Q: What does HSE06+D3 give for rhombohedral LiNO3 (lithium nitrate) in R-3c, #167?
A: The volume per atom is 9.3 Å³ per atom.